First-principles data

Task: estimate the TPSS result for ScZn3 (P6_3/mmc).
Answer: conventional cell volume 126.6 Å³ and number of atoms in the cell 8